First-principles data

Within r2SCAN+rVV10 shifted to the HSE06 gap, C₈H₂N₁₀O₉ (Fdd2, No. 43) is found to have a refractive index extrapolated to infinite wavelength of 1.82, an electronic part of the relative permittivity (ε_el) of 3.33, a n at 589 nm of 1.89, a birefringence Δn at long wavelengths of 0.403, a refractive-index anisotropy at 589 nm of 0.468 and an Abbe number V_d of 17.
ScCsH₂As₂O₈ (P2₁/c, No. 14) was studied in r2SCAN shifted to the HSE06 gap, where its refractive index extrapolated to infinite wavelength equals 1.69, its electronic part of the relative permittivity (ε_el) equals 2.85, its n at 589 nm equals 1.71, its birefringence Δn at long wavelengths equals 0.021, its refractive-index anisotropy at 589 nm equals 0.022 and its Abbe number V_d equals 52.
BaCoP2O7 (P21/c) was studied in r2SCAN+U shifted to the HSE06 gap, where its refractive index extrapolated to infinite wavelength equals 1.66, its electronic part of the relative permittivity (ε_el) equals 2.77, its n at 589 nm equals 1.68, its birefringence Δn at long wavelengths equals 0.014, its refractive-index anisotropy at 589 nm equals 0.014 and its Abbe number V_d equals 66.
Tl₂SeBr₄Cl₂ (I4/mmm, No. 139) was studied in r2SCAN+rVV10 shifted to the HSE06 gap, where its refractive index extrapolated to infinite wavelength equals 2.51, its electronic part of the relative permittivity (ε_el) equals 6.28, its n at 589 nm equals 2.79, its birefringence Δn at long wavelengths equals 0.175, its refractive-index anisotropy at 589 nm equals 0.322 and its E_onset (direct absorption, α = 1/μm) equals 2.70 eV.
Within r2SCAN+rVV10 shifted to the HSE06 gap, Ba4SiAs4 (P42/nmc) is found to have a refractive index extrapolated to infinite wavelength of 2.97, an electronic part of the relative permittivity (ε_el) of 8.82, a n at 589 nm of 3.33, a birefringence Δn at long wavelengths of 0.057, a refractive-index anisotropy at 589 nm of 0.344 and an E_onset (direct absorption, α = 1/μm) of 1.35 eV.
RuPdAg₂F₈ (P1̄, No. 2) was studied in r2SCAN shifted to the HSE06 gap, where its refractive index extrapolated to infinite wavelength equals 1.93, its electronic part of the relative permittivity (ε_el) equals 3.74, its n at 589 nm equals 2.16, its birefringence Δn at long wavelengths equals 0.265, its refractive-index anisotropy at 589 nm equals 0.451 and its E_onset (direct absorption, α = 1/μm) equals 2.22 eV.
HgGdRbSe₃ (Cmcm, No. 63) was studied in r2SCAN+rVV10 shifted to the HSE06 gap, where its refractive index extrapolated to infinite wavelength equals 2.46, its electronic part of the relative permittivity (ε_el) equals 6.05, its n at 589 nm equals 2.70, its birefringence Δn at long wavelengths equals 0.193, its refractive-index anisotropy at 589 nm equals 0.261 and its E_onset (direct absorption, α = 1/μm) equals 2.34 eV.
Within r2SCAN+U shifted to the HSE06 gap, CsMnPuF6 (P312) is found to have a refractive index extrapolated to infinite wavelength of 1.43, an electronic part of the relative permittivity (ε_el) of 2.04, a n at 589 nm of 1.44, a birefringence Δn at long wavelengths of 0.025, a refractive-index anisotropy at 589 nm of 0.026 and an Abbe number V_d of 74.
Within r2SCAN+rVV10 shifted to the HSE06 gap, C₂₀H₁₅N₂OP (P1̄, No. 2) is found to have a refractive index extrapolated to infinite wavelength of 1.80, an electronic part of the relative permittivity (ε_el) of 3.24, a n at 589 nm of 1.85, a birefringence Δn at long wavelengths of 0.196, a refractive-index anisotropy at 589 nm of 0.232 and an Abbe number V_d of 20.
Within r2SCAN shifted to the HSE06 gap + spin-orbit coupling, Ga₂PbSb₂O₇ (R32, No. 155) is found to have a refractive index extrapolated to infinite wavelength of 1.99, an electronic part of the relative permittivity (ε_el) of 3.95, a n at 589 nm of 2.05, a birefringence Δn at long wavelengths of 0.064, a refractive-index anisotropy at 589 nm of 0.073 and an Abbe number V_d of 20.
Within r2SCAN+rVV10 shifted to the HSE06 gap, C₁₀H₁₅N₃O₈ (P1, No. 1) is found to have a refractive index extrapolated to infinite wavelength of 1.64, an electronic part of the relative permittivity (ε_el) of 2.70, a n at 589 nm of 1.66, a birefringence Δn at long wavelengths of 0.203, a refractive-index anisotropy at 589 nm of 0.216 and an Abbe number V_d of 50.
Within r2SCAN shifted to the HSE06 gap, BiGa₂O₆As (C2/c, No. 15) is found to have a refractive index extrapolated to infinite wavelength of 2.02, an electronic part of the relative permittivity (ε_el) of 4.09, a n at 589 nm of 2.08, a birefringence Δn at long wavelengths of 0.124, a refractive-index anisotropy at 589 nm of 0.138 and an Abbe number V_d of 26.
Al₂NdLaO₆ (Imm2, No. 44) was studied in r2SCAN shifted to the HSE06 gap, where its refractive index extrapolated to infinite wavelength equals 2.01, its electronic part of the relative permittivity (ε_el) equals 4.02, its n at 589 nm equals 2.04, its birefringence Δn at long wavelengths equals 0.027, its refractive-index anisotropy at 589 nm equals 0.029 and its Abbe number V_d equals 48.
Ca6Al3Si8N18 (P1) was studied in r2SCAN shifted to the HSE06 gap, where its refractive index extrapolated to infinite wavelength equals 2.13, its electronic part of the relative permittivity (ε_el) equals 4.56, its n at 589 nm equals 2.03, its birefringence Δn at long wavelengths equals 0.240, its refractive-index anisotropy at 589 nm equals 0.284 and its E_onset (direct absorption, α = 1/μm) equals 1.58 eV.
Within r2SCAN+rVV10 shifted to the HSE06 gap, InGdBr₆ (C2, No. 5) is found to have a refractive index extrapolated to infinite wavelength of 1.95, an electronic part of the relative permittivity (ε_el) of 3.79, a n at 589 nm of 2.01, a birefringence Δn at long wavelengths of 0.032, a refractive-index anisotropy at 589 nm of 0.040 and an Abbe number V_d of 21.
Within r2SCAN+rVV10 shifted to the HSE06 gap, AgS₂ (C2/m, No. 12) is found to have a refractive index extrapolated to infinite wavelength of 3.66, an electronic part of the relative permittivity (ε_el) of 13.4, a birefringence Δn at long wavelengths of 0.990, a refractive-index anisotropy at 589 nm of 2.522 and an E_onset (direct absorption, α = 1/μm) of 1.09 eV.